When LiCu15P16N32 (I-4, no. 82) is calculated with r2SCANh, the unit cell volume is 1217 Å³ and the number of atoms in the cell is 128.
When Ca3Ga3Si2NbO14 (P321, no. 150) is calculated with SevenNet-l3i5 (machine-learned potential), the unit cell volume is 294.2 Å³ and the number of formula units Z is 1.
We ran r2SCAN on manganese monotelluride (I-4m2, no. 119) and found that its unit cell volume is 125.7 Å³ and its number of atoms in the cell is 4.
We ran HSE06 on Ra2Sn (Pnma, no. 62) and found that its unit cell volume is 584.0 Å³ and its number of atoms in the cell is 12.
We ran r2SCAN on CaZn3Se4 (Pm, no. 6) and found that its unit cell volume (8 atoms) is 204.4 Å³.
We ran PBE on CaZnRh4O8 (F-43m) and found that its unit cell volume (56 atoms) is 680.3 Å³ and its volume per atom is 12.15 Å³.
We ran r2SCAN on Mn3Fe2Se6 (P-3m1) and found that its unit cell volume is 244.8 Å³ and its number of formula units Z is 1.
We ran r2SCAN on HfTi2Nb4Mo (R3m) and found that its unit cell volume (hexagonal axes, Z = 3) is 427.9 Å³.
We ran EAM (force field) on NiFe (Pmm2) and found that its unit cell volume is 67.77 Å³ and its number of atoms in the cell is 6.
We ran r2SCAN+SOC on Zr3TiBi2As2 (P3m1, no. 156) and found that its unit cell volume is 178.3 Å³, its number of formula units Z is 1 and its volume per atom is 22.29 Å³.
When Sr3Cu2(CN2)N2 (P-4m2, no. 115) is calculated with r2SCAN, the unit cell volume (10 atoms) is 164.8 Å³ and the volume per atom is 16.48 Å³.
When MgCl2 (Pmma) is calculated with r2SCAN+D4, the unit cell volume is 136.5 Å³ and the number of atoms in the cell is 6.
When sodium monoxide (P6_3mc, no. 186) is calculated with MACE-MPA-0 (machine-learned potential), the unit cell volume is 90.85 Å³ and the number of formula units Z is 2.
When C12H16Cl2CuN4O2 (P-1, no. 2) is calculated with r2SCAN+D3(BJ), the unit cell volume is 359.4 Å³, the number of formula units Z is 1 and the volume per atom is 9.713 Å³.
When zincblende indium monoantimonide (F-43m, no. 216) is calculated with r2SCANh, the unit cell volume (Z = 4) is 278.9 Å³.
When Cd5Zn(SH)S5Cl (Cmc2_1, no. 36) is calculated with HSE06+D3, the unit cell volume (Z = 4) is 1234 Å³.
When GaAlN2 (Cm, no. 8) is calculated with PET-OMAD-S (machine-learned potential), the unit cell volume is 174.8 Å³ and the number of formula units Z is 4.
When K3RbH4 (Pm-3m, no. 221) is calculated with PBEsol, the unit cell volume (8 atoms) is 184.9 Å³.
We ran PBE on GaAlP2 (P-4m2, no. 115) and found that its unit cell volume is 166.9 Å³ and its number of formula units Z is 2.
When tritellurium dichloride (P2_1/c, no. 14) is calculated with r2SCAN+rVV10, the unit cell volume is 617.2 Å³, the number of atoms in the cell is 20 and the volume per atom is 30.86 Å³.
We ran PET-OMat-S (machine-learned potential) on cubic double perovskite barium holmium tantalate and found that its unit cell volume is 617.2 Å³, its number of formula units Z is 4 and its volume per atom is 15.43 Å³.
When Ba3MgCd3Au4 (Cm, no. 8) is calculated with SevenNet-0 (machine-learned potential), the unit cell volume (22 atoms) is 622.5 Å³ and the volume per atom is 28.29 Å³.
When Hf2TeO6 (P21/c) is calculated with r2SCAN, the unit cell volume (36 atoms) is 450.7 Å³ and the volume per atom is 12.52 Å³.
We ran r2SCAN on HfInB (P-3m1, no. 164) and found that its unit cell volume is 97.80 Å³ and its number of formula units Z is 2.
When silicon(IV) oxide (C2, no. 5) is calculated with LDA, the unit cell volume (24 atoms) is 408.8 Å³ and the volume per atom is 17.03 Å³.
We ran r2SCAN on La4Mn3CuSi4B12 (C222, no. 21) and found that its unit cell volume (48 atoms) is 649.0 Å³.
We ran PET-OMat-S (machine-learned potential) on KLaMg2O4 (P4/mmm, no. 123) and found that its unit cell volume is 120.2 Å³ and its number of formula units Z is 1.
We ran PET-OMAD-S (machine-learned potential) on YZnSn2 (P4/nmm, no. 129) and found that its unit cell volume is 178.9 Å³ and its number of formula units Z is 2.
We ran PBEsol on CaBeZn2O4 (I-42m, no. 121) and found that its unit cell volume is 171.1 Å³ and its number of formula units Z is 2.
When Y2Sc2Hg2O (I4/mmm, no. 139) is calculated with r2SCAN, the unit cell volume (Z = 2) is 296.8 Å³.
When YGa3N4 (I-42m) is calculated with r2SCAN+D3(BJ), the unit cell volume is 203.8 Å³, the number of atoms in the cell is 16 and the volume per atom is 12.74 Å³.
When lithium orthomolybdate (R-3, no. 148) is calculated with PBEsol, the unit cell volume (hexagonal axes, 126 atoms) is 1698 Å³.